[HSE] FeP3O9 (P-1): calculated bandgap = 3.4 eV
[HSE06 with spin-orbit coupling] BiSbAsTe3SI (R3m): E_g (HSE06+SOC) = 0.37 eV, valence-band-edge spin splitting calculated with HSE06 = 168 meV, CBM spin splitting (HSE06) = 268 meV, linear spin-splitting coefficient at the conduction band minimum (HSE06) = 3.68 eV Å, relative weight of the Rashba component in the HSE06 conduction-band-edge spin texture = 100 %, fraction of the CBM spin texture along a single axis (HSE06) = 50 %
[r²SCAN] ordered Zr0.75Ti0.25N (Cmmm), neutral vacancy on the Ti sublattice, 32-atom simulation cell: D(E) averaged from about 0.4 eV below to about 0.4 eV above E_F = 0.309 states/eV per atom
[r2SCAN+D3(BJ)] C2N2O6Se2 (C2/c): ΔH_f = -0.2 eV per atom
[r²SCAN] BaSrTiO4 (I4mm): electron effective mass for density of states calculations = 2.0 m_e, effective density of states in the conduction band at 300 K = 7.1e+19 cm^-3, energy separation to the next conduction band = 0.80 eV, hole effective mass m_h* = 2.1 m_e, DOS effective mass m*_DOS (holes) = 7.0 m_e, effective valence band density of states (300 K) = 4.7e+20 cm^-3
[r2SCAN+U+rVV10] Hg2CrF8 (C2/m): atomic volume = 14 Å^3/atom
[r2SCAN+rVV10 with HSE06 band edges] monolayer WSe2 on Fe(100) (remark: this method failed a lab check: a barrier's change between two contacts, against spectra): Schottky barrier height for electrons = 0.513 eV, Schottky barrier height for holes = 1.236 eV
[HSE] C7H7NO6Sr (P-1), vacancy on the C sublattice, 2i position, fractional coordinates 0.18, 0.68, 0.91: charge-state transition level (+/0) referenced to the VBM = 1.49 eV, charge-state transition level (+/0) under the CBM = 3.28 eV
[r2SCAN with HSE06 band edges] NaErO2 (C2/c), Mg on Na's site, site 4e at 0 0.82 0.25, in the growth that favours it most (remark: further charges may be stable): defect formation enthalpy with the Fermi energy at midgap = -0.28 eV
[r²SCAN] ordered Hf0.5Ti1.5SiC3 (P3m1), +1.5% (0001) biaxial strain: minimum optical phonon frequency ω_min at the Γ point (imaginary modes negative) = 49.13 cm-1
[r2SCAN+rVV10] Au7P6 (Ibam), spin-unpolarized: ΔH_f = -0.1 eV per atom
[r²SCAN] LiBa4Tl3 (R-3m): magnetic moment per atom = 0.0 μ_B/atom
[r2SCAN+U] Ba3Ho2Cu2PtO10 (C2/m): EFG V_zz (Cu) = -8.84 ×10²¹ V/m², Cu quadrupolar asymmetry parameter η_Q = 0.21, absolute value of the nuclear quadrupole coupling constant of copper = 47.0 MHz, highest NQR transition frequency for Cu = 23.7 MHz
[r2SCAN+U] FeAl4O7 (Cmcm): nearest-neighbour bond length d(Al–O) = 1.74 Å, nearest-neighbour bond length d(Fe–O) = 2.07 Å
[r²SCAN] TiPt5As (P4/mmm): DOS at E_F = 0.67 per eV per atom
[r2SCAN+U] BaNi2F6 (P-31m): atomic volume = 15 Å^3/atom
[r²SCAN] Ca3AlO (Pm-3m), neutral vacancy on the O sublattice, O-rich: unrelaxed defect formation energy = 7.08 eV, variation of the total magnetic moment = 1 Bohr magnetons
[r2SCAN+U] Ba3MnRu2O9 (P-3m1), at 600 kelvin: median mean free path Λ of thermal energy carriers = 12 nm, median v_g of heat-carrying phonons = 3.0 km/s, κ-weighted median phonon relaxation time = 3.7 ps
[r²SCAN] Na3Zn2PtO6 (C2/m): Fermi-level density of states g(E_F) in the presence of SOC = 0.53 per eV per atom, cohesive energy with SOC = 3.80 eV per atom
[PET-MAD-S 1.6 (machine-learned potential)] K2Ag4BiAs (Pmm2): Voigt–Reuss–Hill shear modulus = 8.13 GPa, Young's modulus (Voigt–Reuss–Hill average) = 21.60 GPa, Poisson's ratio from the Hill-averaged bulk and shear moduli = 0.329, polycrystalline longitudinal sound velocity = 2.320 km/s, polycrystalline transverse sound velocity = 1.173 km/s, elastic-constant Debye temperature T_D = 129.1 K
[r2SCAN+U] Ca0.25Y0.75VO3 (Pnma), random alloy (remark: One of its two starts of the spins gave no result, and may have been far lower, so its energies are only upper limits): atomic volume = 11 Å^3/atom
[GGA-PBEsol] Zr5Mn3 (P4/mmm): unit-cell parameter a = 3.175 Å, lattice parameter c = 13.55 Å, crystal density = 7.550 g cm⁻³, mean nearest-neighbor separation = 2.699 Å
[r2SCAN+rVV10] Cs3TlHg2Br8 (P-3m1): in-plane (ab) electron effective mass = 0.36 m_e, electron m* (∥ c) = 4.3 m_e
[RPBE] (10-10)-oriented GaTi3N2 surface (P6_3/mmc), slab: large: O adsorption energy (RPBE) = -1.711 eV